BaGa4 (space group I4/mmm, #139) by r2SCAN -> ρ(300 K) 22.0 uOhm cm
AlMgZr2 (space group I4/mmm, #139) by PBEsol -> ρ(300 K) 30.2 uOhm cm
Cu4Si2Zr3 (space group P-62m, #189), same cell size and shape as Zr3Cu4Ge2 by PBEsol (remark: doubtful) -> ρ(300 K) 87.3 uOhm cm
HfGa2-type Al2Ti by r2SCAN -> ρ(300 K) 17.0 uOhm cm
ZrInAl2 (space group I-4m2) by r2SCAN -> ρ(300 K) 11.2 uOhm cm
IrAl3 (space group Pm-3n) by r2SCAN -> ρ(300 K) 28.1 uOhm cm
hexagonal B2Ta by PBEsol+SOC -> ρ(300 K) 10.0 uOhm cm; vs experimental value: resistivity = 14 μΩ cm (298 K, probably sintered sample)
half-Heusler MgNiSb (space group F-43m) by r2SCAN -> ρ(300 K) 8.6 uOhm cm
HfTa2Nb5 (space group P4/mmm) by r2SCAN -> ρ(300 K) 44.3 uOhm cm
Al4CuGa2La (space group P4/mmm, #123) by r2SCAN -> ρ(300 K) 21.7 uOhm cm